Sc2Ru5GaSi2 (space group #127), isolated Ni impurity
functional: r²SCAN
remark: it replaces Ru; with a chemical potential of -0.24 eV for the replaced atom
heat of solution from its element: -0.24 eV

CuIn3Sb2Te2 (space group #115), [100] axis strained by -3%, remaining dimensions unchanged
functional: GGA-PBEsol
lowest optical phonon at the zone centre (negative if imaginary): 28.50 cm⁻¹

skutterudite cobalt triarsenide (space group #204), vacant Co site
functional: r2SCAN with HSE06 band edges
remark: further charges may be stable
unpaired electrons (charge -2): 1

Tl2ThBr4Cl2 (space group #12)
functional: HSE
calculated least direct gap: 4.45 eV
calculated band gap with spin-orbit coupling: 4.07 eV
calculated least direct gap with spin-orbit coupling: 4.14 eV

Ti2Fe2Ir2ZnSi (space group P-4m2)
functional: r2SCAN, harmonic
root-mean-square displacement of Zn along one axis at 298 K by r2SCAN: 0.062 Å

PbGeSn2Se3Te (space group Amm2)
functional: DFT-LDA
remark: doubtful
hole mass (harmonic mean over directions): 0.124 m_e

La3Rh2Ge4 (space group #12)
functional: r²SCAN
mean interband ε2 from 800 to 2500 nm: 31

CaCuSbTe3 (space group #11)
functional: r2SCAN+rVV10
mean electron effective mass: 0.37 m_e

BaPtSeO6 (space group #149)
functional: r²SCAN
energy above hull: 122 meV/atom
cohesive energy: 4.37 eV/atom
density: 6.48 g/cm³
formation energy with spin-orbit coupling: -1.345 eV/atom

Co2Ni (space group Cmcm)
functional: r²SCAN
plasma frequency: 6.23 eV
rms Fermi velocity: 4.92 ×10⁵ m/s
resistivity times mean free path: 8.93 ×10⁻¹⁶ Ω m²
lowest plasma frequency: 6.12 eV
highest plasma frequency: 6.33 eV
resistivity times mean free path along best axis: 8.58 ×10⁻¹⁶ Ω m²

CuAu2 (space group #12)
functional: r²SCAN
states at Fermi level with spin-orbit coupling: 0.27 per eV per atom

Ba5La (space group Cm)
functional: r²SCAN
site moments (La): 0.37 μB

Na3Sc2USe6 (space group C2/m)
functional: r²SCAN
mean electron effective mass: 0.60 m_e

KTlCO3 (space group C2/c)
functional: r²SCAN
nearest neighbours (C–O): 1.29 Å
nearest neighbours (K–O): 2.67 Å
nearest neighbours (Tl–O): 2.76 Å

In3Al2As5 (space group R3m), +3% uniaxial strain along [0001]
functional: evGW0@r2SCAN
calculated band gap: 0.82 eV

NbSiTe (space group #129)
functional: r²SCAN
shear modulus: 29 GPa
Young's modulus: 70 GPa